Crystal & Symmetry & Theory & Unit cell volume (hexagonal axes) [Å³] & Number of atoms in the cell \\
\hline
BaSrTlInI$_6$ & R3 & DFT (PBEsol) & 1417 & 30 \\